Computed values

crystal & symmetry & case & theory & result \\
\hline
Bi2AlSe2BrCl4 & P-1 & - & r²SCAN+rVV10 & exfoliation energy 29.6 meV/Å²; exfoliation energy 79 meV/atom; layer ionisation energy 7.71 eV \\
tetragonal Al2 Ru3 W1 & P4/mmm & +2% (100) biaxial strain & HISS & lowest optical phonon at the zone centre (negative if imaginary) 109.7 cm⁻¹ \\